Computed values

Formula & Space group & System & Theory & Result \\
\hline
Ta$_{2}$Cr$_{4}$Si$_{5}$ & Ibam & - & DFT-r2SCAN & E$_{hull}$ 0.0 meV/atom; atomisation energy per atom 5.22 eV atom⁻¹; N(E$_{F}$) 0.52 per eV per atom; γ$_{bare}$ 13.4 mJ/(mol K²); mass density 8.27 g/cm^3; heat of formation with spin-orbit effects included -0.379 eV atom⁻¹ \\
Hf$_{3}$NbC$_{2}$N$_{2}$ & R$\bar{3}$m & - & DFT-r2SCAN & E$_{hull}$ 14 meV/atom; atomisation energy per atom 7.71 eV atom⁻¹; N(E$_{F}$) 0.28 per eV per atom; γ$_{bare}$ 5.20 mJ/(mol K²); mass density 12.02 g/cm^3; heat of formation with spin-orbit effects included -1.411 eV atom⁻¹ \\
ScNbAl$_{4}$ & F$\bar{4}$3m & - & DFT-r2SCAN & E$_{hull}$ 25 meV/atom; atomisation energy per atom 4.61 eV atom⁻¹; N(E$_{F}$) 0.06 per eV per atom; γ$_{bare}$ 0.90 mJ/(mol K²); mass density 4.07 g/cm^3 \\
Ta2MoC2 & P4/nmm & - & PET-MAD, harmonic, at constant volume, on a structure that the potential relaxed and DFT didn't & harmonic heat capacity at 298 K by a learned potential 99.0 J/(mol K) \\
MoO2 & - & (110) film, about 10 Å thick & PBEsol+DMFT & Sommerfeld coefficient γ 3.810 mJ/(mol K²) \\
Mo$_{6}$AlGe & Pm$\bar{3}$ & - & DFT-r2SCAN & E$_{hull}$ 0.0 meV/atom; atomisation energy per atom 5.38 eV atom⁻¹; N(E$_{F}$) 0.50 per eV per atom; γ$_{bare}$ 9.36 mJ/(mol K²); mass density 9.30 g/cm^3 \\
WTiMo2S8 & P-6m2 & - & PBEsol+DMFT & Sommerfeld coefficient γ 2.35 mJ/(mol K²) \\
Pt$_{2}$Al with 2/16 of the Pt sublattice occupied by Cu & - & - & DFT-r2SCAN & volumetric change from elements to compound -5.82 %; enthalpy of formation from the elements -0.8835 eV/atom; energy relative to competing phases -0.0123 eV/atom \\
Ba$_{2}$Co$_{5}$Ge$_{4}$ & C2/m & - & PBEsol+DMFT & Sommerfeld coefficient γ 32.74 mJ/(mol K²) \\
Sr3Ge2Sb4 & P21/c & - & r2SCAN, harmonic, at constant volume & harmonic heat capacity C$_{V}$ at 298 K (r2SCAN) 217.8 J/(mol K) \\
(100) CaRhAsF surface & P4/nmm & film thickness 10.0 Å & PBEsol+DMFT & Sommerfeld coefficient γ 3.480 mJ/(mol K²) \\
TiZrCN & R3m & - & PBEsol+DMFT & Sommerfeld coefficient γ 3.148 mJ/(mol K²) \\
Mo$_{4}$CrMn$_{3}$ & P4/mmm & +3% (001) biaxial strain & PBEsol+DMFT & Sommerfeld coefficient γ 80.24 mJ/(mol K²) \\
Mg$_{2}$Ag$_{2}$Zn & C2/m & - & DFT-r2SCAN & E$_{hull}$ 75 meV/atom; atomisation energy per atom 2.24 eV atom⁻¹; N(E$_{F}$) 0.27 per eV per atom; γ$_{bare}$ 3.15 mJ/(mol K²); mass density 6.22 g/cm^3 \\
Hf3NiPt2Zn3 & P-62m & - & DFT-r2SCAN & E$_{hull}$ 23 meV/atom; atomisation energy per atom 5.12 eV atom⁻¹; N(E$_{F}$) 0.56 per eV per atom; γ$_{bare}$ 11.79 mJ/(mol K²); mass density 13.27 g/cm^3; heat of formation with spin-orbit effects included -0.731 eV atom⁻¹ \\
Ti$_{4}$VZn & C2/m & - & DFT-r2SCAN & E$_{hull}$ 17 meV/atom; atomisation energy per atom 4.22 eV atom⁻¹; N(E$_{F}$) 0.71 per eV per atom; γ$_{bare}$ 10.08 mJ/(mol K²); mass density 5.22 g/cm^3 \\
VTiNbS$_{6}$ & Cm & under uniaxial strain of -2.25% in the [010] direction & PBEsol+DMFT & Sommerfeld coefficient γ 23.751 mJ/(mol K²) \\
TaV$_{6}$Ru$_{5}$ & Immm & - & DFT-r2SCAN & E$_{hull}$ 81 meV/atom; atomisation energy per atom 5.92 eV atom⁻¹; N(E$_{F}$) 0.92 per eV per atom; γ$_{bare}$ 26.0 mJ/(mol K²); mass density 10.04 g/cm^3; heat of formation with spin-orbit effects included -0.299 eV atom⁻¹ \\
PbSb2Te4 & R-3m & - & r2SCAN+rVV10 & molar heat capacity at constant volume at 50 K 109.9 J/(mol K); molar heat capacity at constant volume at 100 K 153.3 J/(mol K); molar heat capacity at constant volume at 200 K 168.7 J/(mol K); molar heat capacity at constant volume at 298 K 172.2 J/(mol K); molar heat capacity at constant volume at 600 K 173.6 J/(mol K); molar heat capacity at constant volume at 1000 K 174.3 J/(mol K) \\
MnRuP & P-62m & - & DFT-r2SCAN & E$_{hull}$ 14 meV/atom; atomisation energy per atom 4.97 eV atom⁻¹; N(E$_{F}$) 0.27 per eV per atom; γ$_{bare}$ 1.92 mJ/(mol K²); mass density 7.75 g/cm^3 \\
Hf6NiGa2 & P-62m & -1% uniaxial strain along [0001] & PBEsol+DMFT & Sommerfeld coefficient γ 23.067 mJ/(mol K²) \\
ordered Ta$_{0.5}$Nb$_{0.5}$S$_{2}$ & P$\bar{3}$m1 & 1/1 SL & PBEsol+DMFT & Sommerfeld coefficient γ 4.857 mJ/(mol K²) \\
KFe3(SeO4)2(OH)6 & R-3m & - & r2SCAN+U & S$_{vib}$ at 50 K 29 J/(mol K); S$_{vib}$ at 100 K 107 J/(mol K); S$_{vib}$ at 200 K 276 J/(mol K); S$_{vib}$ at 298 K 424 J/(mol K); S$_{vib}$ at 600 K 759 J/(mol K); S$_{vib}$ at 1000 K 1043 J/(mol K) \\
Zr$_{2}$CoSi & Amm2 & - & DFT-r2SCAN & E$_{hull}$ 72 meV/atom; atomisation energy per atom 5.82 eV atom⁻¹; N(E$_{F}$) 0.68 per eV per atom; γ$_{bare}$ 6.36 mJ/(mol K²); mass density 6.39 g/cm^3 \\
IrCu$_{6}$Zn$_{10}$ & P$\bar{3}$1m & - & DFT-r2SCAN & E$_{hull}$ 102 meV/atom; atomisation energy per atom 2.72 eV atom⁻¹; N(E$_{F}$) 0.31 per eV per atom; γ$_{bare}$ 12.2 mJ/(mol K²); mass density 9.11 g/cm^3; heat of formation with spin-orbit effects included -0.056 eV atom⁻¹ \\
Sc$_{5}$CAs$_{2}$ & Pbam & - & DFT-r2SCAN & E$_{hull}$ 25 meV/atom; atomisation energy per atom 5.22 eV atom⁻¹; N(E$_{F}$) 0.57 per eV per atom; γ$_{bare}$ 10.80 mJ/(mol K²); mass density 4.44 g/cm^3 \\
LaNiAs$_{2}$ & P4/nmm & - & PBEsol+DMFT & Sommerfeld coefficient γ 8.580 mJ/(mol K²) \\
La$_{5}$Ru$_{2}$Ge & I4/mcm & - & DFT-r2SCAN & E$_{hull}$ 40 meV/atom; atomisation energy per atom 4.99 eV atom⁻¹; N(E$_{F}$) 0.93 per eV per atom; γ$_{bare}$ 17.52 mJ/(mol K²); mass density 7.45 g/cm^3 \\
Mg3HgS4 & P-43m & - & DFT-r2SCAN & lowest zone-centre optic mode frequency (negative when imaginary) 56.12 cm⁻¹; mean linear thermal expansivity at 300 K 4.748 10⁻⁶/K; Grüneisen γ(300 K) 0.544; Cp (300 K) 178.24 J/(mol K); S(298.15 K) 236.24 J/(mol K) \\
Sr2TiGaN & P4/mmm & - & PBEsol+DMFT & Sommerfeld coefficient γ 50.60 mJ/(mol K²) \\
YTe$_{2}$ & P4/nmm & - & r2SCAN+rVV10 & S$_{vib}$ at 50 K 23.7 J/(mol K); S$_{vib}$ at 100 K 59.4 J/(mol K); S$_{vib}$ at 200 K 106.2 J/(mol K); S$_{vib}$ at 298 K 135.0 J/(mol K); S$_{vib}$ at 600 K 186.9 J/(mol K); S$_{vib}$ at 1000 K 225.0 J/(mol K) \\
Ti6Al2N & I4/mmm & - & DFT-r2SCAN & E$_{hull}$ 45 meV/atom; atomisation energy per atom 5.14 eV atom⁻¹; N(E$_{F}$) 0.87 per eV per atom; γ$_{bare}$ 18.45 mJ/(mol K²); mass density 4.34 g/cm^3 \\